Calculated properties

We ran PBEsol on GaAsS3Se (space group P1, triclinic) and found that its hole mass (harmonic mean over directions) is 0.798 m_e, its shear modulus (Hill average) is 12.90 GPa, its Young's modulus (Hill average) is 31.78 GPa, its Poisson's ratio (Hill average) is 0.231 and its longitudinal speed of sound in a polycrystal is 3.163 km/s.

We ran OFR2 on Mg3TeSe2 (space group Immm, orthorhombic) ((010) plane strained biaxially by +2%, remaining dimensions unchanged) and found that its hole mass (harmonic mean over directions) is 0.540 m_e, its energy relative to the unstrained cell is 7.322 meV/atom and its mean in-plane stress, positive in tension is 2.665 GPa.

When C7BrF4N (space group Pna21) (at 2 GPa) is calculated with rVV10, the hole mass (harmonic mean over directions) is 2.578 m_e.

We ran r2SCAN+D3(BJ) on PbBeZn2Te4 (space group P3m1, trigonal) and found that its hole mass (harmonic mean over directions) is 0.353 m_e.